DFT results

[MACE-MPA-0+D3(BJ) (machine-learned potential)] BiSbSTe2 (R3m), free-standing 2D crystal, 3 layers: cleavage energy Ecl = 0.44 J/m2
[WC] AlInN2 (R-3m): V/N = 10.7 A^3/atom